| compound | symmetry | theory | result |
|---|---|---|---|
| FeMn2N4V | P4/mmm | DFT (r2SCAN) | unit cell volume 72.48 Å³; number of formula units Z 1 |
| Ge2In4STe | I-4 | MACE-MPA-0 (machine-learned potential) | unit cell volume (16 atoms) 493.9 Å³ |
| Ge5SeSnTe5 | Pm | PET-OMat-S (machine-learned potential) | unit cell volume 342.5 Å³; number of formula units Z 1 |
| N8Si3Zr3 | P-6 | DFT-PBE | unit cell volume (Z = 1) 194.0 Å³ |
| KLuCdF6 | P-3 | DFT (r2SCAN) | unit cell volume (Z = 2) 243.4 Å³ |
| FeHfRuSi | Imm2 | DFT (r2SCAN) | unit cell volume (8 atoms) 109.1 Å³ |
| Ge2O7Sn2 | P-1 | DFT (r2SCAN) | unit cell volume 599.7 Å³; number of formula units Z 4; volume per atom 13.63 Å³ |
| Ti2W7 | P-3m1 | MACE-MPA-0 (machine-learned potential) | unit cell volume (Z = 1) 144.7 Å³; volume per atom 16.08 Å³ |
| HfPd3 | P6_3/mmc | DFT (r2SCAN) | unit cell volume (Z = 2) 126.4 Å³ |
| CsCl-type cobalt monosilicide | Pm-3m | SevenNet-l3i5 (machine-learned potential) | unit cell volume (Z = 1) 21.56 Å³ |
| Cd6S3Se2Te | P3m1 | MACE-MPA-0 (machine-learned potential) | unit cell volume 350.5 Å³; number of formula units Z 1 |
| CdBr2 | P63mc | r2SCAN+D3(BJ) | unit cell volume 173.8 Å³; number of formula units Z 2; volume per atom 28.96 Å³ |
| Ga2Ge2O7 | C2/m | hybrid DFT (HSE06) | unit cell volume 247.6 Å³; number of atoms in the cell 22 |
| MgCdS2 | I-42d | DFT (LDA) | unit cell volume 364.8 Å³; number of formula units Z 4 |
| WHf2S6 | P-31m | PET-OMat-S (machine-learned potential) | unit cell volume 184.3 Å³; number of formula units Z 1 |
| ScV4Ru5 | P4/mmm | PET-OMAD-S (machine-learned potential) | unit cell volume (10 atoms) 136.5 Å³; volume per atom 13.65 Å³ |
| FrNa2P | Pmmn | r2SCAN+rVV10 | unit cell volume (8 atoms) 255.4 Å³ |
| GdCu2O4 | C2/c | DFT (r2SCAN) | unit cell volume (Z = 4) 311.4 Å³ |
| Ca3WO6 | P21/c | HSEsol+SOC | unit cell volume (20 atoms) 250.4 Å³ |
| hcp rhenium | - | DFT (r2SCAN) | unit cell volume 29.41 Å³; number of atoms in the cell 2; volume per atom 14.71 Å³ |
| GaO3Sc | R-3 | DFT-PBE | unit cell volume (hexagonal axes) 332.2 Å³; number of formula units Z 6; volume per atom 11.07 Å³ |
| Ru2CoPt4Cu | P4/mmm | DFT-PBEsol | unit cell volume 109.6 Å³; number of atoms in the cell 8; volume per atom 13.70 Å³ |
| LiS3SeTeY3 | P-6 | DFT-PBE | unit cell volume 331.2 Å³; number of formula units Z 1; volume per atom 36.80 Å³ |
| LuO3Y | Pnma | DFT (r2SCAN) | unit cell volume 270.9 Å³; number of atoms in the cell 20 |